Within r²SCAN+U, NaSmCoWO6 (P2_1, no. 4) (at a temperature of 300 K) is found to have a phonon frequency below which 50% of the heat is carried of 50 cm^-1 and a phonon frequency below which 90% of the heat is carried of 143 cm^-1.